First-principles data

## CaHgAs (C2/m)
HISS results
unit cell volume: 308.6 Å³
number of formula units Z: 4
volume per atom: 25.72 Å³

## Rb3K2InI6 (C2/m)
r2SCAN+rVV10 results
volume of the unit cell: 1092 Å³
number of atoms in the cell: 24

## HgZn4Te5 (P3m1)
SOGGA results
unit cell volume: 576.7 Å³
number of formula units Z: 2
volume per atom: 28.83 Å³

## YPd2B2 (C2/c)
r2SCAN results
cell volume V (Z = 4): 285.0 Å³

## tetragonal SrRuO3 (I4/mcm)
SevenNet-0 (machine-learned potential) results
unit cell volume: 250.9 Å³
number of atoms in the cell: 20
volume per atom: 12.55 Å³

## Ba6Bi3IBr2 (C2/m)
r2SCAN results
conventional cell volume: 1081 Å³
number of atoms in the cell: 24
volume per atom: 45.04 Å³

## Pd2InGa (P63/mmc)
r2SCAN results
volume of the unit cell (8 atoms): 137.2 Å³

## Ni3ZnGa2 (P-3m1)
r2SCAN results
conventional cell volume: 70.80 Å³
number of formula units Z: 1
volume per atom: 11.80 Å³

## SrSn4Se6 (P1)
r2SCAN+rVV10 results
conventional cell volume (11 atoms): 325.8 Å³

## Mn3MoN4 (Pnma)
r2SCAN results
volume of the unit cell (32 atoms): 413.1 Å³

## zinc-blende InSb (F-43m)
LDA results
cell volume: 272.0 Å³
number of atoms in the cell: 8
volume per atom: 34.00 Å³

## SnSi6Ge5 (P1)
PBEsol results
volume of the conventional unit cell (Z = 1): 235.6 Å³